Simulation summary

formula  symmetry  system  theory  mean IS (vs. SmPd3 source) [mm/s]
triclinic GdCu(SeO3)2Cl  P-1, no. 2  155Gd Mössbauer spectrum  r²SCAN  0.59
triclinic Gd3Y13O24  P1, no. 1  155Gd Mössbauer spectrum  r²SCAN  0.48